Simulation summary

Q: What does PBEsol give for AgNb6Ta (Pm-3)?
A: The cell volume (8 atoms) is 141.2 Å³.